r2SCAN with HSE06's opening run on amorphous SiO2/largely crystalline HfO2 with a mixed oxide layer of 75% Sr and 25% Zr (remark: a learned potential made the glass) finished: computed band gap of the slab = 4.843 eV